Simulation summary

With HSE06 with spin-orbit coupling, we obtain for LiMgNiBi [#216] an energy gap Eg from HSE06 with spin-orbit interaction of 0.00 eV and a signed inversion gap at the HSE06 level (positive if normal, negative if inverted) of -2.24 eV.